DFT results

r²SCAN+U gives CrSnO2 (No. 194) (temperature: 300 K) a median group velocity of heat-carrying phonons along the direction of lowest thermal conductivity of 4.2 km s⁻¹ and a median lifetime of heat-carrying phonons along the direction of lowest thermal conductivity of 58 ps.
DFT-r2SCAN gives MgPt6Sn (No. 123) a bulk modulus K of 215 GPa.
DFT-r2SCAN gives Hg3ZnSeTe3 (No. 25) (biaxially strained by +0.8% in the (001) plane) (remark: without LO-TO splitting) a highest optical phonon frequency at Γ of 176 cm⁻¹.
r²SCAN with spin–orbit coupling predicts that electrons in HfZrO4 (I41md) has a Seebeck coefficient at 900 K and a carrier concentration of 1e+18 cm⁻³ of -832 uV/K, a Seebeck coefficient at 900 K and a carrier concentration of 1e+19 cm⁻³ of -634 uV/K, a Seebeck coefficient at 900 K and a carrier concentration of 1e+20 cm⁻³ of -436 uV/K and a Seebeck coefficient at 900 K and a carrier concentration of 1e+21 cm⁻³ of -240 uV/K.
DFT-HSE06 predicts that Te on Sb's site next to interstitial H in zinc-blende GaSb (F-43m) (remark: the host may rearrange around Te_Sb–H_i(0); at or just beyond a band edge in HSE06) has a transition level ε(2+/0) measured from the VBM of -0.01 eV and a transition level ε(2+/0) measured down from the CBM of 0.77 eV.
r²SCAN+rVV10 predicts that Rb2PtI2Cl4 (I4/mmm) has a Vzz at the Rb nucleus of 1.11 ×10²¹ V/m², an electric field gradient asymmetry η at the rubidium nucleus of 0.00, an absolute value of the nuclear quadrupole coupling constant of rubidium of 3.58 MHz, a highest-frequency Rb NQR line of 1.79 MHz, a Vzz at the I nucleus of 83.9 ×10²¹ V/m² and an electric field gradient asymmetry η at the iodine nucleus of 0.00.
DFT-r2SCAN gives AgBS2 (No. 161) a 4d orbital population per Ag atom (occupied states) of 9.9, an Ag 4d-band center vs. VBM (occupied states) of -2.95 eV, a 2p orbital population per B atom (occupied states) of 2.3, a 3p orbital population per S atom (occupied states) of 4.5 and a S 3p-band center vs. VBM (occupied states) of -3.43 eV.
DFT-r2SCAN gives PtAuZn2 (No. 47) a spectral width of the hyperbolic regime of 0.00 eV and an absorptive part ε2 of the interband dielectric function averaged from 800 to 2500 nm of 22.